Crystal; Symmetry; Theory; Result
tetragonal CrRbF₃ perovskite; -; r2SCAN+U+rVV10; "volume of the unit cell 300.4 Å³; number of formula units Z 4"
FeLa₂SrO₅; I4/mcm, tetragonal; PBE; unit cell volume (Z = 4) 543.6 Å³
MgCd₄S₄Se; R3m, rhombohedral; PET-OMAD-S (machine-learned potential); "cell volume (hexagonal axes) 748.4 Å³; number of formula units Z 3"
Zn₃Pb₃SSe₅; P3m1, trigonal; PBEsol; cell volume (12 atoms) 336.7 Å³
K2HgSnTe4; I-42m; r²SCAN; "conventional cell volume (16 atoms) 562.4 Å³; volume per atom 35.15 Å³"
MnZnSeTe; Pm, monoclinic; MACE-MPA-0 (machine-learned potential); volume of the unit cell (Z = 1) 87.82 Å³
GaIn₄AsSb₄; R-3m, rhombohedral; r²SCAN; "cell volume V (hexagonal axes) 787.3 Å³; number of atoms in the cell 30; volume per atom 26.24 Å³"
TmFeO3; Pnma; PBE; "unit cell volume 222.6 Å³; number of formula units Z 4"
NbTiAlO₆; I4, tetragonal; PBEsol; conventional cell volume (72 atoms) 916.6 Å³
Ru3Ni2Al5; P4/mmm; optB88-vdW; unit-cell volume (Z = 1) 130.1 Å³
PtCaP; P2₁3, cubic; PBEsol; "volume of the conventional unit cell 236.7 Å³; number of formula units Z 4"
InZnGeN₃; P2₁, monoclinic; r²SCAN; "cell volume V 456.1 Å³; number of formula units Z 6"
CrGaInScO₆; R3, rhombohedral; AM05; "conventional cell volume (hexagonal axes) 329.1 Å³; number of atoms in the cell 30; volume per atom 10.97 Å³"
MoW₈Nb; R3m, rhombohedral; r²SCAN; "volume of the conventional unit cell (hexagonal axes) 481.5 Å³; number of formula units Z 3; volume per atom 16.05 Å³"
InBN₂; P3m1, trigonal; PBEsol; unit cell volume (Z = 1) 41.32 Å³
AgCu2Al; F-43m; PET-OMat-S (machine-learned potential); "cell volume V (16 atoms) 223.9 Å³; volume per atom 13.99 Å³"
TiCu2Al3; P4/mmm; r²SCAN; "unit cell volume (Z = 1) 83.66 Å³; volume per atom 13.94 Å³"
La₂MgGeO₆; C2/m, monoclinic; MACE-MPA-0 (machine-learned potential); unit cell volume (Z = 2) 241.3 Å³
SnMg₂GeN₄; Pc, monoclinic; PBEsol; "volume of the conventional unit cell 205.2 Å³; number of atoms in the cell 16"
BiTeF; P4/nmm, tetragonal; r²SCAN; conventional cell volume (Z = 2) 135.2 Å³
paraguanajuatite (dibismuth triselenide); -; MACE-MPA-0+D3(BJ) (machine-learned potential); "unit-cell volume (hexagonal axes) 424.3 Å³; number of formula units Z 3"
LuBC; Cmcm; PBE; unit cell volume (Z = 4) 143.3 Å³
HfSn₂H₈; C2/m, monoclinic; rev-vdW-DF2; "unit-cell volume 247.7 Å³; number of formula units Z 2; volume per atom 11.26 Å³"
cubic perovskite TlMnCl3; Pm-3m; PET-OMat-S (machine-learned potential); "unit cell volume 130.2 Å³; number of formula units Z 1; volume per atom 26.04 Å³"
zirconium(III) chloride; P-62m, hexagonal; r2SCAN+rVV10; "cell volume 210.8 Å³; number of formula units Z 2"
MoGaSr₂O₅N; Cc, monoclinic; r²SCAN; "volume of the unit cell (40 atoms) 669.2 Å³; volume per atom 16.73 Å³"
ordered Cd₀.₇₅Hg₀.₂₅O; Pm-3m, cubic; MACE-MPA-0 (machine-learned potential); "unit-cell volume 112.1 Å³; number of atoms in the cell 8; volume per atom 14.01 Å³"
AgNi₃Hf₈; P4/mmm, tetragonal; r²SCAN; cell volume (12 atoms) 221.2 Å³
FePt6Cd; P4/mmm; PBEsol; "volume of the unit cell 120.2 Å³; number of formula units Z 1"
NiPdIr₂SiGe₃; Pm, monoclinic; PBEsol; "volume of the conventional unit cell (Z = 1) 117.5 Å³; volume per atom 14.69 Å³"
Au₂Pt; P-3m1, trigonal; r²SCAN; "unit cell volume 50.13 Å³; number of formula units Z 1"
NaPtUSe3; Cmcm; r²SCAN; cell volume (24 atoms) 581.0 Å³